Im-3m Na(100)/Fm-3m RbH(100) interface by r2SCAN+rVV10 => shortest nearest-neighbor distance across the interface 2.49 Å, interface dipole potential step ΔV 1.45 eV
Fd-3m ScNi2(110)/Pnma LaYO3(100) interface by r2SCAN+rVV10 => shortest nearest-neighbor distance across the interface 1.84 Å, interface dipole potential step ΔV 1.68 eV
Ima2 Sr2In2O5(100) on F-43m SiGe(110) by r2SCAN+rVV10 => shortest nearest-neighbor distance across the interface 1.63 Å
P63/mmc Mg(0001)/Fm-3m LaP(100) interface by r2SCAN+rVV10 => shortest nearest-neighbor distance across the interface 2.60 Å, interface dipole potential step ΔV 0.413 eV
P63/mmc Hf(10-11)/Pnma BaCu2S2(001) interface by r2SCAN+rVV10 => shortest nearest-neighbor distance across the interface 2.41 Å, interface dipole potential step ΔV -0.55 eV
Pm-3m NiAl(110) on C2/c NdNbO4(010) by r2SCAN+rVV10 => shortest nearest-neighbor distance across the interface 1.91 Å, interface dipole potential step ΔV 1.53 eV
Fm-3m VN(100)/F-43m ZrCoBi(100) interface by r2SCAN+rVV10 => shortest nearest-neighbor distance across the interface 1.77 Å, interface dipole potential step ΔV 0.0639 eV
P63/mmc Mo2GaC(10-10)/F-43m ZnTe(110) interface by r2SCAN+rVV10 => shortest nearest-neighbor distance across the interface 2.52 Å, interface dipole potential step ΔV -0.0378 eV
I4mm Pb2ZrTiO6(100) [perovskite (110)] on P4/nmm TmOI(001) by r2SCAN+rVV10 => shortest nearest-neighbor distance across the interface 3.26 Å
P-3m1 Ag2F(10-10) on Pnma Sb2Se3(100) by r2SCAN+rVV10 => shortest nearest-neighbor distance across the interface 2.35 Å, interface dipole potential step ΔV 0.59 eV
Fm-3m Pt(111)/Pcca BiGaO3(010) interface by r2SCAN+rVV10 => shortest nearest-neighbor distance across the interface 2.68 Å, interface dipole potential step ΔV 1.61 eV
Fm-3m PtIn2(111)/P-3m1 SnSe2(0001) interface by r2SCAN+rVV10 => shortest nearest-neighbor distance across the interface 2.58 Å, interface dipole potential step ΔV -1.12 eV
Fm-3m TiN(100)/Cc Cu2SnS3(010) interface by r2SCAN+rVV10 => shortest nearest-neighbor distance across the interface 2.49 Å, interface dipole potential step ΔV -2.17 eV
P63/mmc C(0001)/R-3m CsICl2(01-12) interface, lattice match 3 by r2SCAN+rVV10 => shortest nearest-neighbor distance across the interface 3.20 Å, interface dipole potential step ΔV -0.195 eV
Pm-3n Nb3Te(110)/Fd-3m La2Hf2O7(110) interface by r2SCAN+rVV10 => shortest nearest-neighbor distance across the interface 1.99 Å, interface dipole potential step ΔV 1.40 eV
Cmcm ZrSi2(010)/I41/a BaAu2O4(112) interface by r2SCAN+rVV10 => shortest nearest-neighbor distance across the interface 1.91 Å
Pm-3m RuAl(100) on P41212 TeO2(101) by r2SCAN+rVV10 => shortest nearest-neighbor distance across the interface 1.99 Å, interface dipole potential step ΔV -0.573 eV
Im-3m Na(100)/P42/mnm FeF2(110) interface by r2SCAN+rVV10 => shortest nearest-neighbor distance across the interface 2.21 Å, interface dipole potential step ΔV -1.56 eV
Pm-3m ScPt(110)/P212121 Ag2SiO3(010) interface by r2SCAN+rVV10 => shortest nearest-neighbor distance across the interface 2.08 Å, interface dipole potential step ΔV -1.27 eV
R-3m PtCoO2(0001)/R-3m Bi2Te2Se(0001) interface by r2SCAN+rVV10 => shortest nearest-neighbor distance across the interface 2.50 Å
Cmcm ZrSi2(010)/Fm-3m BaTe(100) interface by r2SCAN+rVV10 => shortest nearest-neighbor distance across the interface 3.02 Å
P-3m1 TiSe2(0001)/R-3m Bi2Te2S(0001) interface by r2SCAN+rVV10 => shortest nearest-neighbor distance across the interface 3.53 Å, interface dipole potential step ΔV 0.369 eV
I4/mmm MoSi2(001) on Fm-3m Cs2PbCl6(100) by r2SCAN+rVV10 => shortest nearest-neighbor distance across the interface 2.13 Å, interface dipole potential step ΔV -0.200 eV
Fm-3m LaTe(100)/Fm-3m SnTe(110) interface, lattice match 3 by r2SCAN+rVV10 => shortest nearest-neighbor distance across the interface 3.18 Å, interface dipole potential step ΔV -1.57 eV